According to r2SCAN, Li4Ca3O2(BO3)2 (space group C2/m, monoclinic) has a cell volume (Z = 2) of 371.6 Å³.

At the r2SCAN level, Mg3Pd2Bi (space group P4/mmm, tetragonal) shows a unit cell volume of 116.1 Å³, a number of formula units Z of 1 and a volume per atom of 19.35 Å³.

At the PBEsol level, NiAl (space group P3m1) shows a cell volume V (6 atoms) of 74.72 Å³.

According to r²SCAN+D3(BJ), C3H5Br5NNb (space group Pna2_1, orthorhombic) has a unit-cell volume of 1169 Å³ and a number of atoms in the cell of 60.

At the PET-MAD-S 1.6 (machine-learned potential) level, Ta2NbV3N6 (space group P31m, trigonal) shows a cell volume V (12 atoms) of 141.0 Å³.

At the r²SCAN+U level, Mg2CoNb2O8 (space group C2/c, monoclinic) shows a unit cell volume of 576.2 Å³ and a number of atoms in the cell of 52.

At the r2SCAN level, La3RhAg2In3 (space group P-62m, hexagonal) shows a cell volume V (9 atoms) of 226.2 Å³.

According to r2SCAN, Hf5ZrS8 (space group Pm) has a unit cell volume of 273.4 Å³, a number of formula units Z of 1 and a volume per atom of 19.53 Å³.

At the PET-OMat-S (machine-learned potential) level, Co7Al (space group Fm-3m, cubic) shows a conventional cell volume (Z = 4) of 354.1 Å³.

At the PBEsol level, WIn8 (space group I4/mmm, tetragonal) shows a unit cell volume (Z = 2) of 411.6 Å³.

At the r²SCAN+rVV10 level, Y2PtSe5 (space group Pbam, orthorhombic) shows a conventional cell volume of 353.8 Å³, a number of formula units Z of 2 and a volume per atom of 22.11 Å³.

At the SevenNet-0 (machine-learned potential) level, Mg2IrO4 (space group P2/m, monoclinic) shows a volume of the conventional unit cell (7 atoms) of 76.73 Å³.

At the r2SCAN level, CaCo2Ni3P3 (space group Cmcm) shows a cell volume of 460.1 Å³ and a number of formula units Z of 4.

At the r2SCAN level, Rb2EuGaSi4O12 (space group C2/c, monoclinic) shows a volume of the unit cell of 2483 Å³ and a number of formula units Z of 8.

At the r2SCAN level, YNi2Bi2 (space group P-3m1, trigonal) shows a volume of the unit cell (Z = 1) of 109.8 Å³ and a volume per atom of 21.95 Å³.

According to r2SCAN, Li4Al3NbO8 (space group P63/mmc) has a unit cell volume of 270.1 Å³ and a number of atoms in the cell of 32.